fcc cobalt metal (ferromagnetic (001) planes stacked antiferromagnetically) was studied in PBE (remark: doubtful: it includes the strain energy of another functional's geometry), where its energy relative to the ferromagnetically initialized state equals 181.5 meV per Co atom.